Computed values

r2SCAN predicts that Nb4GaAl (P4/mcc) has an energy above the convex hull of 85 meV atom⁻¹, an E_coh of 5.64 eV/atom, a total density of states (TDOS) at EF of 0.59 per eV per atom, a bare Sommerfeld coefficient of 8.28 mJ/(mol K²) and a mass density of 7.53 g cm⁻³. PBEsol+DMFT predicts that Au2PdAg (Fm-3m) has an electronic heat capacity coefficient of 2.484 mJ/(mol K²). r2SCAN predicts that Sr2Ir2Al (C2/c) has an energy above the convex hull of 39 meV atom⁻¹, an E_coh of 4.82 eV/atom, a total density of states (TDOS) at EF of 0.41 per eV per atom, a bare Sommerfeld coefficient of 4.85 mJ/(mol K²), a mass density of 8.45 g cm⁻³ and a heat of formation with spin-orbit effects included of -0.512 eV/atom. PBEsol+DMFT predicts that Ti2Co3Mg2 (R3m) has an electronic heat capacity coefficient of 43.771 mJ/(mol K²). r2SCAN+DMFT at 600 K with a fixed double counting predicts that Y4Ni3Zn (Pmm2) has a magnetic-ion contribution to the states at the poorer edge of the DMFT gap (0 if there is no gap or a wide band sets it) of 0.00 % and an electronic heat capacity coefficient by DMFT of 12.72 mJ/(mol K²). PBEsol+DMFT gives Hf3Ti3CoSeS (P-6) (+1.6% (0001) biaxial strain, out-of-plane dimension fixed) an electronic heat capacity coefficient of 15.804 mJ/(mol K²). r2SCAN gives Zr3O3N2 (Cm) a S_vib at 50 K of 6.4 J/(mol K), a S_vib at 100 K of 30.4 J/(mol K), a S_vib at 200 K of 89.6 J/(mol K), a S_vib at 298 K of 142.4 J/(mol K), a S_vib at 600 K of 260.8 J/(mol K) and a S_vib at 1000 K of 357.6 J/(mol K). r2SCAN predicts that Sc2Pd6B (P4/mmm) has an energy above the convex hull of 50 meV atom⁻¹, an E_coh of 5.07 eV/atom, a total density of states (TDOS) at EF of 0.46 per eV per atom, a bare Sommerfeld coefficient of 9.81 mJ/(mol K²) and a mass density of 9.03 g cm⁻³.